| compound | theory | cell volume [Å³] | number of atoms in the cell | volume per atom [Å³] |
|---|---|---|---|---|
| MgAl2O4 spinel | r2SCAN | 527.0 | 56 | 9.410 |